Computed values

ScInN2 [R3m] by DFT (PBEsol) => unit cell volume (hexagonal axes) 355.3 Å³, number of formula units Z 6
AgInAsI [R3m, #160] by DFT-LDA => unit cell volume (hexagonal axes, Z = 3) 355.7 Å³
Ge7Se6Te [C2/m, #12] by PET-OMat-S (machine-learned potential) => unit cell volume 656.3 Å³, number of formula units Z 2
Li2BaSnO4 [I-42m, #121] by rigid-ion Morse (force field) => unit cell volume (Z = 2) 222.4 Å³
HfZrCuZn2Al [Cm] by DFT (r2SCAN) => unit cell volume (Z = 2) 194.0 Å³
silver indium selenide [C2/m, #12] by PET-OMAD-S (machine-learned potential) => unit cell volume (8 atoms) 173.3 Å³
Sr3Ca3RhPd2 [Pnma, #62] by DFT (r2SCAN) => unit cell volume (36 atoms) 1046 Å³
MoCo [Pmma, #51] by SevenNet-0 (machine-learned potential) => unit cell volume 51.64 Å³, number of formula units Z 2
PtZr2S3Se3 [P3m1, #156] by vdW-DF3-opt2 => unit cell volume (9 atoms) 201.9 Å³
TaW [Fd-3m, #227] by DFT (r2SCAN) => unit cell volume 268.2 Å³, number of formula units Z 8, volume per atom 16.76 Å³
Pt5Sn2 [P4/mmm, #123] by DFT (PBEsol) => unit cell volume (7 atoms) 121.2 Å³
Hf2TaAg [Ama2] by PET-OMAD-S (machine-learned potential) => unit cell volume 304.8 Å³, number of formula units Z 4
lithium borohydride [P213, #198] by rev-vdW-DF2 => unit cell volume 192.0 Å³, number of atoms in the cell 24
B1 zinc selenide by DFT-LDA => unit cell volume 144.8 Å³, number of atoms in the cell 8, volume per atom 18.10 Å³
RbK2I3 [P-3m1, #164] by mBEEF => unit cell volume (6 atoms) 285.9 Å³
Zr4CoBi2 [I4/mcm, #140] by DFT (r2SCAN) => unit cell volume 647.1 Å³, number of atoms in the cell 28, volume per atom 23.11 Å³